{"formula": "PbSc₂ZrO₆", "sg": "R32", "xc": "TPSS", "unit cell volume (hexagonal axes, 30 atoms) [Å³]": 387.2, "volume per atom [Å³]": 12.91}
{"formula": "α-quartz BeF₂", "xc": "DFT (PBE)", "unit-cell volume [Å³]": 109.0, "number of atoms in the cell": 9}
{"formula": "Ba₂Co₃S₅", "sg": "Cmmm", "xc": "MACE-MPA-0 (machine-learned potential)", "remark": "not the ground state; doubtful: it relaxed to a cell whose proportions differ from the given one's by over 8%", "cell volume V (Z = 2) [Å³]": 466.1, "volume per atom [Å³]": 23.31}
{"formula": "BaLa₂Ag", "sg": "P4mm", "xc": "AM05", "volume of the conventional unit cell (4 atoms) [Å³]": 138.3}
{"formula": "K₂Mg₃SiP₄", "sg": "C222", "xc": "PET-OMat-S (machine-learned potential)", "volume of the unit cell [Å³]": 494.8, "number of atoms in the cell": 20}
{"formula": "NiPt₂Zn", "sg": "P4/mmm", "xc": "r2SCAN meta-GGA", "volume of the unit cell [Å³]": 54.52, "number of formula units Z": 1, "volume per atom [Å³]": 13.63}
{"formula": "Cd₅HgSSe₅", "sg": "P3m1", "xc": "DFT (PBEsol)", "cell volume [Å³]": 333.5, "number of formula units Z": 1}
{"formula": "CsLaIr₄Ge₂Si₂", "sg": "P4/mmm", "xc": "DFT (PBEsol)", "unit cell volume (10 atoms) [Å³]": 207.0, "volume per atom [Å³]": 20.70}